First-principles data

r²SCAN gives UTaC2(111) [Pnma, orthorhombic] a surface energy σ of 2.4 J m⁻². r²SCAN gives post-perovskite CaSnO3(132) a surface energy σ of 1.4 J m⁻². r²SCAN predicts that the (001) surface of LiMn3O6 [Cm] (remark: may be polar) has a surface energy σ of 1.0 J m⁻². r²SCAN gives Y4CuS3(201) [Cmmm, orthorhombic] a surface energy σ of 0.8 J m⁻². r²SCAN gives Zr3Zn3N(100) [Fd-3m, cubic] a surface energy σ of 2.0 J m⁻². r2SCAN+rVV10 predicts that AgHg2InTe4(210) [Pmn21, orthorhombic] has a surface energy σ of 0.3 J m⁻². r2SCAN+rVV10 gives a (110) slab of (As2)(As4S4) [P-4m2, tetragonal] a surface energy σ of 0.1 J m⁻². r²SCAN predicts that tetragonal LiMn2O4(110) has a surface energy σ of 0.6 J m⁻². r²SCAN predicts that WFe2(10-10) [P63/mmc, hexagonal] (outermost layer W2Fe, subsurface 2 Fe) has a surface energy σ of 3.0 J m⁻². r²SCAN predicts that Mn4Rh3Pt(110) [P4/mmm, tetragonal] has a surface energy σ of 2.1 J m⁻². r²SCAN predicts that B20 CrSi(100) has a surface energy σ of 1.9 J m⁻². r²SCAN gives Nb4GaC3(10-10) [P63/mmc, hexagonal] (outermost layer Ga (out of Nb2GaC2), subsurface 2 Nb (out of Nb4C2), 2 C (out of Nb2GaC2), Nb2Ga (out of Nb2GaC2), Nb2C2 (out of Nb4C2), Nb2C2 (out of Nb2GaC2) and Nb2GaC2) a surface energy σ of 2.2 J m⁻².